Computed values

Calculations on NbNiB2 [Pnma] with r²SCAN yield a conventional cell volume (16 atoms) of 152.9 Å³.
With SevenNet-l3i5 (machine-learned potential), we obtain for CaZn2Bi2 [C2/m] a cell volume of 284.1 Å³, a number of formula units Z of 2 and a volume per atom of 28.41 Å³.
Calculations on CrCaO2 [P4/mmm] with r²SCAN (remark: not the ground state) yield a volume of the unit cell (4 atoms) of 48.82 Å³.
With r²SCAN, we obtain for Pb3Mo15Se19 [P21/m] a unit cell volume (Z = 2) of 1712 Å³ and a volume per atom of 23.13 Å³.